Calculated properties

DFT-r2SCAN predicts that Pd3Ga4 in R-3m has a unit cell volume (hexagonal axes) of 331.0 Å³, a number of formula units Z of 3 and a volume per atom of 15.76 Å³.
r2SCAN+U gives MnO in Pmmn a unit cell volume (4 atoms) of 43.88 Å³.
MS-PBEl gives CaF2 in P42/mnm a unit cell volume of 100.9 Å³, a number of formula units Z of 2 and a volume per atom of 16.81 Å³.
SevenNet-0 (machine-learned potential) gives Cd2Pb2PAs3 in C2 a unit cell volume of 487.9 Å³ and a number of formula units Z of 2.
DFT-HSE06 gives LiBa2Mg2Al5N8 in P42/m a unit cell volume of 892.1 Å³ and a number of formula units Z of 4.
DFT-r2SCAN predicts that CeBr3 in P63/m has a unit cell volume of 248.9 Å³ and a number of formula units Z of 2.
PBE+D3(BJ) predicts that Pd3P2S8 in P-3m1 has a unit cell volume (13 atoms) of 289.8 Å³.
r2SCAN+SOC predicts that Ta8Pb in I4/mmm has a unit cell volume (18 atoms) of 335.7 Å³.